Na$_{2}$N$_{3}$I (P4/mbm) by SevenNet-l3i5 (machine-learned potential) => unit cell volume (12 atoms) 240.3 Å³
WTi4 (C2/m) by vdW-DF2 => cell volume V (10 atoms) 176.2 Å³, volume per atom 17.62 Å³
NbFeOsAl (F$\bar{4}$3m) by r2SCANh => volume of the unit cell 221.6 Å³, number of atoms in the cell 16
K$_{2}$PdSe$_{2}$ (Immm) by r²SCAN => unit cell volume (10 atoms) 271.1 Å³
Zr$_{2}$Au$_{4}$Zn$_{3}$ (C2/m) by r²SCAN => cell volume (18 atoms) 315.6 Å³
Mn2RuPd6 (Fmmm) by GGA-PBEsol (remark: doubtful) => conventional cell volume (Z = 4) 508.3 Å³, volume per atom 14.12 Å³
Pt$_{5}$NiAl$_{6}$ (Cmmm) by r²SCAN => cell volume V (Z = 2) 335.9 Å³
Cu$_{2}$Si$_{2}$As$_{3}$P (C2) by r²SCAN => conventional cell volume 313.8 Å³, number of atoms in the cell 16
AlCu (R$\bar{3}$m) by GGA-PBEsol => unit-cell volume (hexagonal axes) 79.92 Å³, number of atoms in the cell 6
Cu2CdGeSe3S (Cm) by r²SCAN => unit cell volume (Z = 2) 355.4 Å³, volume per atom 22.21 Å³
Sc$_{4}$S (Cmce) by r²SCAN => unit cell volume 465.0 Å³, number of formula units Z 4
K$_{2}$MgV$_{3}$F$_{12}$ (C2/m) by r2SCAN+U => volume of the unit cell (Z = 2) 561.2 Å³, volume per atom 15.59 Å³